{"compound": "Al(110) contact on Ag3PSe4(010)", "method": "r2SCAN+rVV10 with HSE06 band edges", "remark": "this method failed a lab check: a barrier's change between two metals on one substrate", "n-type Schottky barrier [eV]": 0.488, "p-type Schottky barrier [eV]": 0.840}
{"compound": "MgSiO3 post-perovskite", "space_group": "Cmcm", "system": "+2.25% shear strain between [010] and [100]", "method": "PBEsol+D3(BJ)", "strain-induced change in total energy [meV/atom]": 1.419, "shear stress component [GPa]": 2.544}
{"compound": "Al3AgLa2CaGe2", "space_group": "Amm2, No. 38", "method": "r2SCAN", "density of states within about 0.2 eV of the Fermi energy [states/eV per atom]": 0.435}
{"compound": "Pu2BiK3Se6", "space_group": "C2/m, No. 12", "method": "r2SCAN+rVV10 shifted to the HSE06 gap", "n(589 nm, E ⊥ ab)": 2.27, "n (λ = 589 nm, E at 29° to b)": 2.48, "589 nm refractive index along an indicatrix axis inclined at 29° to a": 2.52}
{"compound": "InAgC4N4", "space_group": "P-43m, No. 215", "system": "pressure: 3 GPa", "method": "PBEsol", "mean atomic volume [A^3/atom]": 23.6}
{"compound": "ScNi2Si2", "space_group": "P4/nmm", "method": "r2SCAN", "mean ε2 over 800–2500 nm (interband only, no Drude term)": 24}
{"compound": "yttrium niobate (YNbO4)", "space_group": "I41/amd, No. 141", "experiment": "YNbO4 (β-fergusonite, C2/c): density 5.57 g/cm³ (calculated from cell)", "method": "HSE06", "density ρ [g/cm3]": 4.694, "⟨dNN⟩ [Å]": 1.907, "lattice parameter a [Å]": 7.233, "length of lattice vector c [Å]": 6.649, "minimum Nb–neighbor distance d_min [Å]": 1.832}
{"compound": "Ba3SnO(110) on top of MgSc2S4(110)", "method": "r2SCAN+rVV10", "smallest cross-interface atomic separation [Å]": 1.91, "interface dipole Δ [eV]": -2.37}
{"compound": "ordered SmSe0.25S0.75", "space_group": "C2/m, No. 12", "method": "r2SCAN", "density ρ [g/cm3]": 6.88, "DOS at the Fermi level [per eV per atom]": 0.388}
{"compound": "RuHgBr6", "space_group": "C2/m, No. 12", "method": "r2SCAN+rVV10 shifted to the HSE06 gap", "refractive index extrapolated to infinite wavelength": 2.60, "electronic dielectric constant": 6.75, "index of refraction at 589 nm": 2.49, "zero-frequency electronic birefringence Δn(0)": 0.331, "birefringence Δn at 589 nm": 0.332, "threshold energy for direct absorption of 1 per micrometer [eV]": 1.62}
{"compound": "InAl3P3Sb", "space_group": "Pmm2", "method": "r2SCAN", "lowest zone-center optical phonon frequency (negative if imaginary) [cm⁻¹]": 67.17}
{"compound": "Ir12Co3Mn", "space_group": "P4/mmm, No. 123", "method": "r2SCAN", "volume magnetization μ0M [T]": 0.005, "Fermi-level spin polarization [%]": 13}
{"compound": "K2AgMnBr6", "space_group": "P21/c", "method": "HSE06", "computed spin-resolved band gap (one channel) [eV]": 4.37}
{"compound": "YInI4", "space_group": "C2/m", "method": "r2SCAN+rVV10", "remark": "doubtful", "me* [mₑ]": 0.92}
{"compound": "Sc4Sb3Se", "space_group": "Cmmm, No. 65", "method": "PBEsol + spin-orbit coupling", "Drude plasma frequency [eV]": 3.6, "r.m.s. band velocity at the Fermi level [×10⁶ m/s]": 0.61, "total DOS at the Fermi level (both spins) [per eV per atom]": 0.31, "Eliashberg coupling constant λ": 0.21, "transport electron-phonon coupling constant": 0.26, "λtr-weighted median phonon energy [meV]": 21}
{"compound": "AlInCu2Se3S", "space_group": "P1, No. 1", "method": "r2SCAN", "stiffness matrix element C11 [GPa]": 91.5, "stiffness matrix element C12 [GPa]": 56.6, "stiffness matrix element C13 [GPa]": 58.4, "stiffness matrix element C22 [GPa]": 92.6, "stiffness matrix element C23 [GPa]": 58.4, "stiffness matrix element C33 [GPa]": 92.7}